Calculated properties

NiCo₈Hf₃ (R3m, No. 160); r2SCAN meta-GGA; NN Co–Co separation: 2.37 angstrom; distance between the nearest hafnium and cobalt atoms: 2.68 angstrom; distance between the nearest cobalt and nickel atoms: 2.71 angstrom
Cd₂Cs₆O₅ (Cm, No. 8); r2SCAN+rVV10; distance between the nearest cadmium and oxygen atoms: 2.08 angstrom; distance between the nearest cesium and oxygen atoms: 2.79 angstrom
BaIrAs (P213); r2SCAN+rVV10; distance between the nearest iridium and arsenic atoms: 2.39 angstrom; distance between the nearest barium and iridium atoms: 3.16 angstrom
BiAuLi₂ (F4̄3m, No. 216); r2SCAN meta-GGA; distance between the nearest lithium and gold atoms: 2.92 angstrom; distance between the nearest lithium and bismuth atoms: 2.92 angstrom; NN Li–Li separation: 2.92 angstrom
IrRhNb₂Ge₂ (Pm, No. 6); r2SCAN meta-GGA; distance between the nearest rhodium and germanium atoms: 2.56 angstrom; distance between the nearest niobium and rhodium atoms: 2.57 angstrom; distance between the nearest iridium and germanium atoms: 2.58 angstrom
C₁₄H₈F₆N₂ (P2₁/c, No. 14); r2SCAN+rVV10; distance between the nearest carbon and hydrogen atoms: 1.08 angstrom; NN N–N separation: 1.26 angstrom; distance between the nearest carbon and fluorine atoms: 1.35 angstrom; NN C–C separation: 1.38 angstrom
Sn₃Ga₂Sr₃ (Cmcm, No. 63); r2SCAN meta-GGA; distance between the nearest gallium and tin atoms: 2.83 angstrom; distance between the nearest strontium and tin atoms: 3.28 angstrom; distance between the nearest strontium and gallium atoms: 3.35 angstrom
Tc₂LaC₂ (Fddd, No. 70); r2SCAN meta-GGA; distance between the nearest technetium and carbon atoms: 2.07 angstrom; distance between the nearest lanthanum and carbon atoms: 2.83 angstrom
BaRb₆Cl₈ (Fm3̄m, No. 225); r2SCAN+rVV10; distance between the nearest barium and chlorine atoms: 3.04 angstrom; distance between the nearest rubidium and chlorine atoms: 3.29 angstrom
TiCr4Al (F-43m); r2SCAN meta-GGA; NN Cr–Cr separation: 2.38 angstrom; distance between the nearest chromium and aluminum atoms: 2.80 angstrom; distance between the nearest titanium and chromium atoms: 2.81 angstrom
HfRuIn5 (P4/mmm); r2SCAN meta-GGA; distance between the nearest ruthenium and indium atoms: 2.72 angstrom; NN In–In separation: 2.98 angstrom; distance between the nearest hafnium and indium atoms: 3.13 angstrom
GaLi₃Rb₂O₄ (Ibam, No. 72); r2SCAN meta-GGA; distance between the nearest gallium and oxygen atoms: 1.87 angstrom; distance between the nearest lithium and oxygen atoms: 1.96 angstrom; distance between the nearest rubidium and oxygen atoms: 3.10 angstrom